According to r²SCAN with spin–orbit coupling, Ra3Sc4O9 (radium scandium oxide) [R-3m] has a r2SCAN band gap with spin-orbit coupling of 3.97 eV.